Calculations on a (011)-oriented surface of sodium lithium carbonate (NaLiCO$_3$) [P1, #1] (terminated by Li over Li$_2$O, from the bulk band edges) with r²SCAN yield a surface ionization potential (IP) of 5.81 eV.
With r2SCAN+U, we obtain for a (100)-oriented surface of ureyite (NaCrSi$_2$O$_6$) (terminated by a half layer of NaCr over O, from the bulk band edges) a surface ionization potential (IP) of 4.25 eV.
With r²SCAN, we obtain for a (100)-oriented surface of half-Heusler TiIrSb (terminated by a half layer of Ir over TiSb, from the bulk band edges) a surface ionization potential (IP) of 4.56 eV.
Calculations on a (11$\bar{2}$0)-oriented surface of SrRhO$_6$I [P312, #149] (5.2 Å thick film) with r2SCAN+rVV10 yield a surface ionization potential (IP) of 5.81 eV.